Simulation summary

r2SCAN meta-GGA gives Hf4Ni15Sn (space group P4/mmm) an absorption of a small sphere in water (400 to 700 nm) of 10 μm²/μm³ and an absorption of a small sphere in water (700 to 1350 nm) of 2.2 μm²/μm³.

r2SCAN meta-GGA gives MgNi3C (space group Pm-3m) an absorption of a small sphere in water (400 to 700 nm) of 20 μm²/μm³ and an absorption of a small sphere in water (700 to 1350 nm) of 8.3 μm²/μm³.

r2SCAN meta-GGA predicts that Ti3Mn2Cu (space group P4/mmm) has an absorption of a small sphere in water (400 to 700 nm) of 15 μm²/μm³ and an absorption of a small sphere in water (700 to 1350 nm) of 6.8 μm²/μm³.

r2SCAN meta-GGA predicts that orthorhombic Al₂NiDy (space group Cmcm, orthorhombic) has an absorption of a small sphere in water (400 to 700 nm) of 18 μm²/μm³ and an absorption of a small sphere in water (700 to 1350 nm) of 4.8 μm²/μm³.

r2SCAN meta-GGA gives cubic AlIrCoV (space group F-43m, cubic) an absorption of a small sphere in water (400 to 700 nm) of 5.9 μm²/μm³ and an absorption of a small sphere in water (700 to 1350 nm) of 3.6 μm²/μm³.

r2SCAN meta-GGA predicts that TaNbCu2Al2 (space group Amm2) has an absorption of a small sphere in water (400 to 700 nm) of 16 μm²/μm³ and an absorption of a small sphere in water (700 to 1350 nm) of 3.8 μm²/μm³.

r2SCAN meta-GGA gives tetragonal Ga₁₀PtLa₂ (space group I4/mmm, tetragonal) an absorption of a small sphere in water (400 to 700 nm) of 11 μm²/μm³ and an absorption of a small sphere in water (700 to 1350 nm) of 3.8 μm²/μm³.

r2SCAN meta-GGA gives CsCl-type InLa (space group Pm-3m, cubic) an absorption of a small sphere in water (400 to 700 nm) of 19 μm²/μm³ and an absorption of a small sphere in water (700 to 1350 nm) of 3.9 μm²/μm³.

r2SCAN meta-GGA predicts that orthorhombic CuPdTi (space group Pnma, orthorhombic) has an absorption of a small sphere in water (400 to 700 nm) of 10 μm²/μm³ and an absorption of a small sphere in water (700 to 1350 nm) of 4.6 μm²/μm³.

r2SCAN meta-GGA predicts that tetragonal InZn₄Ag₃Sr₂ (space group P-4m2, tetragonal) has an absorption of a small sphere in water (400 to 700 nm) of 26 μm²/μm³ and an absorption of a small sphere in water (700 to 1350 nm) of 3.5 μm²/μm³.

r2SCAN meta-GGA predicts that orthorhombic PdNa₃H₄ (space group Pmn2₁, orthorhombic) has an absorption of a small sphere in water (400 to 700 nm) of 22 μm²/μm³ and an absorption of a small sphere in water (700 to 1350 nm) of 10 μm²/μm³.

r2SCAN meta-GGA predicts that Y5RhAg4 (space group P4/mmm) has an absorption of a small sphere in water (400 to 700 nm) of 31 μm²/μm³ and an absorption of a small sphere in water (700 to 1350 nm) of 7.7 μm²/μm³.